Computed values

Ba6AsP3 (R3, No. 146)
functional: r2SCAN+rVV10
shear elastic modulus: 9.1 GPa
modulus of elasticity: 24.8 GPa
Poisson coefficient: 0.36
volumetric mass density: 3.98 g/cc
inverse volume compressibility: 28.5 GPa
universal anisotropy index A^U: 0.16

CaIn2 (P6_3/mmc, No. 194), CB electrons
functional: HSE06+SOC
thermoelectric power at 600 K and a carrier density of 1e+18 cm⁻³: -24 uV/K
thermoelectric power at 600 K and a carrier density of 1e+19 cm⁻³: -24 uV/K
thermoelectric power at 600 K and a carrier density of 1e+20 cm⁻³: -26 uV/K
thermoelectric power at 600 K and a carrier density of 1e+21 cm⁻³: -35 uV/K

EuFe2P2 (I4/mmm)
functional: r2SCAN
CIE L*: 77
CIELAB a*: -3
b* (CIELAB color): 9
chroma C*: 9

Na5VS4 (Pbca, No. 61)
functional: HSE06
calculated direct band gap: 2.82 eV
volumetric mass density: 1.99 g/cc
energy relative to the most stable decomposition products: 31 meV/atom